Calculated properties

| crystal | symmetry | system | theory | result |
|---|---|---|---|---|
| BaZn2(AsO4)2 | P21/c | - | r²SCAN | As 4p electron count per atom (filled states) 1.2; VBM-referenced center of mass of the occupied As 4p partial DOS -4.38 eV; O 2p electron count per atom (filled states) 5.1; VBM-referenced center of mass of the occupied O 2p partial DOS -2.17 eV |
| In2F3 | C2/m | (010) surface, 8.6 Å film | PBEsol | surface EA 3.8 eV |
| PtP4F12 | I-43m | - | r2SCAN+rVV10 | effective mass of electrons 4.00 m_e |
| Wadsley–Roth Nb12WO33 | - | - | r²SCAN | 11 component of the elastic stiffness tensor in Voigt notation 294 GPa; 12 component of the elastic stiffness tensor in Voigt notation 128 GPa; 13 component of the elastic stiffness tensor in Voigt notation 80.9 GPa; 22 component of the elastic stiffness tensor in Voigt notation 293 GPa; 23 component of the elastic stiffness tensor in Voigt notation 111 GPa; 33 component of the elastic stiffness tensor in Voigt notation 304 GPa |